crystal, symmetry, system, method, remark, result, experiment
HgZnSe2, Pna21, Li on Hg's site, r2SCAN+rVV10 with HSE06 band edges, -, transition level above valence band (0/-1) 0.05 eV; transition level below conduction band (0/-1) 1.02 eV, -
SnMgBa2Te5, Cmc21, -, HSE, -, calculated band gap 0.4 eV, -
PdFeNb2, P4/mmm, -, r²SCAN, -, mean spins with what they induce (Fe) 1.47 μB, -
C15H8ClFO2, P-1, -, r2SCAN with spin–orbit coupling, -, valence spin splitting 0.00 meV; valence spin splitting coefficient α 0.00 eV Å; conduction spin splitting 0.00 meV; conduction spin splitting coefficient α 0.00 eV Å, -
Cu3NiY4, Pmm2, -, r²SCAN, -, states at the Fermi level 0.71 per eV per atom, -
Mo2O3, R-3c, -, harmonic phonons in HSE06 (with PBEsol+U's Born charges), -, mean phonon frequency by HSE06 384 cm⁻¹; zero-point energy by HSE06 71.5 meV per atom; lowest phonon among the waves that double the cell (negative if imaginary) by HSE06 62 cm⁻¹; top of the phonon spectrum by HSE06 746 cm⁻¹; mean force constant of O by HSE06 248 N/m; mean frequency of O's phonons by HSE06 491 cm⁻¹, -
C23H14O, P-1, -, r2SCAN+rVV10, -, field gradient Vzz (O) -17.9 ×10²¹ V/m²; field gradient's asymmetry (O) 0.24; quadrupole coupling size (O) 11.1 MHz; highest NQR line (O) 3.28 MHz, -
Cu2Pt(10-10), P-3m1, 9.2-Å-thick slab, r2SCAN+D3(BJ)-ATM+SOC, -, density of states within about 0.2 eV of the Fermi level 0.490 states/eV per atom, -
LaYCu2O4, P-3m1, -, SevenNet-l3i5+D3(BJ) (machine-learned potential), without LO-TO splitting, highest zone-center phonon 733 cm⁻¹, -
MoTi2Mg, P4/mmm, -, r²SCAN, -, quadrupole coupling size (Ti) 15.1 MHz; highest NQR line (Ti) 3.24 MHz; field gradient Vzz (Mo) 7.96 ×10²¹ V/m²; field gradient's asymmetry (Mo) 0.00; quadrupole coupling size (Mo) 4.24 MHz; highest NQR line (Mo) 1.27 MHz, -
ordered Hf0.5Zr0.5O2, Pc, "Y replacing Hf, ordered alloy", PBE0, the host may rearrange around Y_Hf(+1), transition level above valence band (+1/0) 0.84 eV, -
MgC2, P42/mnm, -, HSE, -, calculated band gap 3.8 eV, -
Sn2Al3PtCa3(10-10), P-62m, 18.8-Å-thick slab, PET-MAD-S 1.6 (machine-learned potential), -, surface energy 0.9 J/m², -
"PtCoO2(0001) [R-3m]/InSe(0001) [P-6m2], fit 2", -, -, r2SCAN+rVV10, -, shortest distance across 2.37 Å; interface dipole 0.498 eV, -
BiAu2Er5, I4/mcm, -, r²SCAN, -, volume 26 Å³ per atom, -
MgRb2Br4, I4/mmm, -, r2SCAN+rVV10, -, volume 33 Å³ per atom, -
ordered Cd0.25Hg0.5Zn0.25Te, P-4m2, (110) in-plane biaxial strain of -1%, r²SCAN, without LO-TO splitting, highest zone-center phonon 172 cm⁻¹, -
IrNi2Fe, I-4m2, -, r²SCAN, -, formation energy -0.1 eV per atom, -
CoNiInSb, Pmma, -3% biaxial strain in the (100) plane, GGA-PBEsol, -, magnetic moment 0.0 μB per atom, -
Sn4Ni2EuCe, Amm2, -, r²SCAN, -, magnetic moment 0.0 μB per atom, -
Mn13Ge2, P-1, -, r²SCAN, -, volume 15 Å³ per atom, -
AgSbTe2, R-3m, n-type carriers, HSE06 with spin–orbit coupling, -, highest power factor over relaxation time (300 K) 11 ×10¹⁰ W/(m K² s); highest power factor over relaxation time (600 K) 44 ×10¹⁰ W/(m K² s); highest power factor over relaxation time (900 K) 81 ×10¹⁰ W/(m K² s), -
alpha-PbO2-type GeO2, -, -, an optimally tuned hybrid with spin-orbit coupling, -, calculated band gap 4.8 eV, "GeO2 (rutile, P42/mnm): band gap = 4.68 eV"
NaK2As2, C2/c, -, HSE, -, calculated band gap 0.2 eV, -